S3 Te1 Zr5 (#8); r2SCAN; cell parameter a 14.60 Å; unit cell dimension b 3.629 Å; unit-cell edge length c 9.955 Å; crystallographic density D_x 5.816 g cm⁻³; average nearest-neighbor distance ⟨d_NN⟩ 2.672 Å; β (conventional cell) 132.6 °